Simulation summary

YCoSi (No. 62) | DFT (r2SCAN) | principal EFG component V_zz at the Y site: 4.77 ×10²¹ V/m² | asymmetry parameter of the electric field gradient at Y: 0.74 | principal EFG component V_zz at the Co site: 4.79 ×10²¹ V/m² | asymmetry parameter of the electric field gradient at Co: 0.84 | size of the Co NMR quadrupolar coupling C_Q: 48.6 MHz | highest Co NQR frequency: 9.63 MHz
Ba₃CrSn₂O₉ (No. 12) | r2SCAN+U | elastic constant C46: -5.9 GPa
Cu2V2O7 (Fdd2), (010) surface, 5.1 Å film | DFT (r2SCAN) (remark: not the ground state) | net magnetic moment μ: 0.18 μ_B/atom
Fe₂Ge (No. 194) | DFT (r2SCAN) (remark: doubtful) | wavenumber of the lowest-lying optical phonon at the Brillouin zone centre (negative if imaginary): -344.6 cm^-1
Cd₂Sn₂Sb₃P (No. 5) | hybrid DFT (HSE06) | computed smallest direct gap: 0.35 eV | computed band gap with SOC: 0.21 eV | computed lowest direct bandgap including spin-orbit interaction: 0.21 eV
Hf3Zr3FeSn2 (P-62m) | DFT (r2SCAN) | abs(m_spin) on Fe (SOC): 1.64 μ_B | total spin magnetic moment with spin-orbit coupling: 1.07 μB per formula unit
Zr₄MoC₅ (No. 166) | DFT (r2SCAN) | resistivity × MFP, worst axis: 36.2 ×10⁻¹⁶ Ω m²
Tl3MnBr6 (P-1) | r2SCAN+U+rVV10 | convex hull distance ΔE_hull: 48 meV atom⁻¹ | ρ_calc: 6.07 g/cm^3 | ΔE_f with SOC: -0.896 eV per atom
Nb2FeRuSb2 (Pm) | DFT (r2SCAN) | convex hull distance ΔE_hull: 15 meV atom⁻¹ | cohesive energy of the solid: 5.20 eV per atom | ρ_calc: 8.80 g/cm^3 | ΔE_f with SOC: -0.376 eV per atom
CoZn₁₅ (No. 187) | DFT (r2SCAN) | magnetic polarization J: 0.048 T | degree of spin polarisation at the Fermi energy: -27 %
LiMoP₂O₇ (No. 4) | r2SCAN+U and HSE06 | longitudinal e_max: 0.23 C/m2 | maximum longitudinal piezoelectric strain coefficient: 1.9 pC/N | highest piezoelectric d constant for shear deformation: 2.8 pC/N | hydrostatic piezoelectric strain coefficient (magnitude): 2.5 pC/N | max. longitudinal piezo voltage constant g: 37.9 mV m/N | max. thickness-mode k²: 0.8 %
MoO(PO4) (Cc) | hybrid DFT (HSE06) (remark: without scattering by spins) | HSE06 lattice thermal conductivity in the a direction at room temperature from the phonon BTE: 6.61 W/mK | phononic thermal conductivity κ_ph parallel to the crystallographic b axis at room temperature from the BTE at the HSE06 level: 2.98 W/mK | lattice part of the thermal conductivity parallel to c at room temperature (Boltzmann transport theory, HSE06 hybrid DFT): 5.62 W/mK | orientation-averaged phonon thermal conductivity at room temperature excluding phonon-isotope scattering (BTE with the HSE06 hybrid functional): 4.48 W/mK | largest principal value of the lattice thermal conductivity tensor at room temperature (HSE06, phonon BTE): 7.31 W/mK
ScZr₅Al₂ (No. 55) | DFT (r2SCAN) | unscreened Drude plasma energy: 2.56 eV | minimum unscreened plasma energy over polarizations: 2.39 eV | first (lowest) plasmon energy: 15.77 eV | quasi-static Q_LSPR (−ε_1/ε_2) at 633 nm: 0.15 | solar energy absorption of an opaque layer: 38 % | fraction of daylight transmitted by a 10-nm-thick film: 20 %
K2Mg2AsP (P4mm), P vacancy, in the growth that favours it most | r2SCAN+rVV10 with HSE06 band edges | charge-state +3 formation energy (E_F at the VB maximum): -0.38 eV | charge-state +2 formation energy (E_F at the VB maximum): -0.59 eV | charge-state +1 formation energy (E_F at the VB maximum): -0.10 eV | charge-state 0 formation energy (E_F at the VB maximum): 1.85 eV | charge-state -1 formation energy (E_F at the VB maximum): 4.38 eV | charge-state -2 formation energy (E_F at the VB maximum): 7.15 eV
La2AlSn2 (Immm) | DFT (r2SCAN) | ε_2^inter(0.5 eV): 32 | ε_2^inter(0.75 eV): 25 | ε_2^inter(1 eV): 24 | ε_2^inter(1.25 eV): 22 | ε_2^inter(1.5 eV): 23 | ε_2^inter(2 eV): 20
Ba₃AuSn₂₂ (No. 160) | DFT (r2SCAN) | net magnetic moment μ: 0.00 μ_B/atom
SrV₁₀O₁₅ (No. 64) | r2SCAN+U | bulk modulus B_0: 172 GPa
Sr2MnSbO6 (I4/m), at 300 K | r2SCAN+U | median mean free path of heat-carrying phonons: 19 nm | median phonon group velocity (heat-carrying modes): 3.1 km/s | median phonon scattering time for heat-carrying modes: 5.8 ps
Mg₂SiO₄ (magnesium orthosilicate) (No. 36) | DFT (r2SCAN) | ΔE_f: -2.87 eV per atom [experiment: Mg2SiO4 (forsterite, Pnma): formation enthalpy = -2178.5 kJ/mol, or -3.2255 eV/atom (298 K)]
CsRbSn2Br6 (R32) | DFT-LDA | hole effective mass (harmonic mean over directions): 0.089 m_0 | highest zone-center phonon frequency of the computed cell: 163.2 cm^-1
Y₃O₂F₅ (No. 62) | DFT (r2SCAN) | highest phonon frequency ω_max: 626 cm^-1 | maximum longitudinal phonon frequency at the Gamma point: 626 cm^-1 | arithmetic mean of the phonon frequencies: 287 cm^-1 | Debye temperature from the mean phonon frequency: 551 K | width of the largest phonon bandgap: 7 cm^-1 | zero-point vibrational energy: 53.4 meV atom⁻¹
Au₃Zn₂Sn₂ (No. 12) | DFT (r2SCAN) | per-atom electron population of the occupied Sn(5p) states: 2.6 | mean energy of the filled tin 5p states measured from the Fermi level: -3.06 eV
PbMgO₃ (No. 161), at 600 kelvin | DFT (r2SCAN) | lattice thermal conductivity along the a axis within a single 100 nm grain: 3.2 W/mK | b-axis lattice thermal conductivity of a single 100 nm grain: 3.2 W/mK | lattice thermal conductivity along the c axis within a single 100 nm grain: 3.5 W/mK
C₂₈H₂₄Cu₂N₆O₁₂ (No. 2) | r2SCAN+rVV10 | convex hull distance ΔE_hull: 300 meV atom⁻¹ | cohesive energy of the solid: 5.03 eV per atom | ρ_calc: 1.90 g/cm^3